Calculations on KTlH2Cl4 in I422 with r2SCAN shifted to the HSE06 gap + SOC yield a n⊥c (λ = 589 nm) of 1.86 and a refractive index along the c axis at 589 nm of 1.77.

When CaCO3 (R-3c) is measured, the refractive index is 1.658 (single crystal, at 589.3 nm, in the basal plane, 300 K). With r2SCAN shifted to the HSE06 gap, we obtain for vaterite CaCO3 in C2/c, #15 an index of refraction at 589 nm along a principal axis tilted 4° from a of 1.59, a nb(589 nm) of 1.59 and an index of refraction at 589 nm almost perpendicular to the ab-plane of 1.69.

Calculations on monoclinic Cr2Se9 in C2/c, #15 with r2SCAN+rVV10 shifted to the HSE06 gap yield a nb(589 nm) of 3.50, a refractive index n for 589 nm light polarised nearly normal to the b–c plane of 4.14 and a refractive index at 10° from [001] at a wavelength of 589 nm of 4.17.

With r2SCAN shifted to the HSE06 gap + SOC, we obtain for monoclinic SrPbSn2Br8 in P2/m, #10 an index of refraction at 589 nm along a principal axis tilted 45° from a of 2.30, a nb(589 nm) of 2.30 and a refractive index at 45° from [001] at a wavelength of 589 nm of 2.36.

Calculations on triclinic C8H9N5O2S in P-1, #2 with r2SCAN+rVV10 shifted to the HSE06 gap yield an index of refraction at 589 nm along a principal axis tilted 31° from b of 1.64, a refractive index at 36° from [001] at a wavelength of 589 nm of 1.80 and an index of refraction at 589 nm along a principal axis tilted 26° from a of 2.01.

With r2SCAN+U shifted to the HSE06 gap, we obtain for tetragonal MnGaBr2F in P4/mmm, #123 a n⊥c (λ = 589 nm) of 2.27 and a refractive index along the c axis at 589 nm of 2.18.

With r2SCAN+rVV10 shifted to the HSE06 gap, we obtain for tetragonal CeGdO2I2 in P4mm, #99 a n⊥c (λ = 589 nm) of 2.04 and a refractive index along the c axis at 589 nm of 1.96.

Calculations on HgPdTeO6 in P-31c with r2SCAN shifted to the HSE06 gap yield a n⊥c (λ = 589 nm) of 2.72 and a refractive index along the c axis at 589 nm of 2.44.

Calculations on monoclinic Cs3LiIrO4 in C2/c, #15 with r2SCAN shifted to the HSE06 gap yield a refractive index at 8° from [001] at a wavelength of 589 nm of 1.98, a nb(589 nm) of 1.98 and a refractive index n for 589 nm light polarised nearly normal to the b–c plane of 2.14.

With r2SCAN shifted to the HSE06 gap, we obtain for rhombohedral LiAuF6 in R-3, #148 a n⊥c (λ = 589 nm) of 1.82 and a refractive index along the c axis at 589 nm of 1.84.

Calculations on monoclinic Mn3(AsO4)2 in P21/c, #14 with r2SCAN+U shifted to the HSE06 gap yield a nb(589 nm) of 1.81, a refractive index at 20° from [001] at a wavelength of 589 nm of 1.82 and an index of refraction at 589 nm along a principal axis tilted 46° from a of 1.84.

Calculations on tetragonal Cs2TlBiO4 in I-4, #82 with r2SCAN shifted to the HSE06 gap yield a n⊥c (λ = 589 nm) of 3.13 and a refractive index along the c axis at 589 nm of 2.90.